Computed values

| formula | space group | case | method | remark | result |
|---|---|---|---|---|---|
| HfNi₂Pd | P4/mmm | - | DFT-r2SCAN | - | incompressibility 197 GPa |
| C₉H₁₅GdO₁₂ | Cc | - | r2SCAN+rVV10 | - | net magnetic moment μ 0.19 μ_B/atom |
| PbFePuO₅ | C2/c | - | r2SCAN+U | - | ΔEf -2.13 eV per atom |
| Sr₇Zr(BO₃)₆ | R3̄ | boron vacancy | DFT-HSE06 | - | (+1/+2) defect level above the top of the valence band 0.61 eV; (+1/+2) defect level below the bottom of the conduction band 5.25 eV; (0/+1) defect level above the top of the valence band 1.45 eV; donor ionization energy (0/+1) 4.41 eV; acceptor ionization energy (-1/0) 2.44 eV; (-1/0) defect level below the bottom of the conduction band 3.42 eV |
| RhSbTe | P21/c | - | DFT-r2SCAN | - | PDOS(EF) of rhodium 4d orbitals per eV per atom of Rh 0.12; PDOS(EF) of antimony 5s orbitals per eV per atom of Sb 0.025; PDOS(EF) of antimony 5p orbitals per eV per atom of Sb 0.069; PDOS(EF) of tellurium 5s orbitals per eV per atom of Te 0.014; PDOS(EF) of tellurium 5p orbitals per eV per atom of Te 0.083 |
| PrPdSn | P6̄2m | - | DFT-r2SCAN | - | stiffness coefficient c11 146 GPa; stiffness coefficient c12 56.0 GPa; stiffness coefficient c13 72.9 GPa; stiffness coefficient c33 140 GPa; stiffness coefficient c44 50.5 GPa |
| KAg3Cd(CN)6 | P312 | - | DFT-r2SCAN | - | hole effective mass in the ab plane 1.5 m_e; m*h,∥c 3.0 m_e |
| K₂HfReO₆ | R3̄m | - | r2SCAN+rVV10 | - | volume per atom 14.2 Å³/atom |
| Sr₂Pd₃PtBi₄ | P4̄m2 | - | r2SCAN+rVV10 | - | Vzz at the Sr nucleus -0.26 ×10²¹ V/m²; EFG asymmetry parameter η at the Sr site 0.71; magnitude of e²qQ/h at the Sr site 1.94 MHz; maximum strontium nuclear quadrupole resonance (NQR) frequency 0.309 MHz |
| RbLiTlBi | R3m | - | r2SCAN+rVV10 | - | computed E_gap 0.37 eV |
| HfNbN | P4/nmm | - | DFT-r2SCAN | - | net magnetic moment μ 0.00 μ_B/atom |
| Zn₀.₃₁₂₅Cd₀.₆₈₇₅Se/Zn₀.₂₅Mg₀.₇₅Se heterojunction on a (001) InP substrate | - | - | HSE06 with spin–orbit coupling | - | conduction-band offset (Zn₀.₂₅Mg₀.₇₅Se minus Zn₀.₃₁₂₅Cd₀.₆₈₇₅Se) 0.883 eV; valence-band offset (Zn₀.₃₁₂₅Cd₀.₆₈₇₅Se minus Zn₀.₂₅Mg₀.₇₅Se) 0.669 eV; computed band gap Eg of Zn₀.₃₁₂₅Cd₀.₆₈₇₅Se 1.556 eV; computed band gap Eg of Zn₀.₂₅Mg₀.₇₅Se 3.108 eV |
| Ag₂BeGeS₄ | I4̄ | germanium antisite on the beryllium site, growth conditions giving the lowest defect formation energy | r2SCAN with HSE06 band edges | further charges may be stable | formation energy (EF = Eg/2) 1.22 eV |
| AgVOF₄ | P2₁/c | - | DFT-r2SCAN | - | Vzz at the Ag nucleus -3.73 ×10²¹ V/m²; EFG asymmetry parameter η at the Ag site 0.43; Vzz at the V nucleus -1.71 ×10²¹ V/m²; EFG asymmetry parameter η at the V site 0.39; magnitude of e²qQ/h at the V site 2.15 MHz; maximum vanadium nuclear quadrupole resonance (NQR) frequency 0.453 MHz |
| amorphous HfSiO4 on monolayer MoS2 | - | - | r2SCAN with hybrid band edges | a learned potential made the glass; this method failed its lab check | electron barrier height 2.387 eV; hole barrier height 3.086 eV |
| NiAs-type MnSb(101̄0) slab | - | top layer Sb, then 2 Mn | DFT-r2SCAN | - | surface energy 0.77 J/m2 |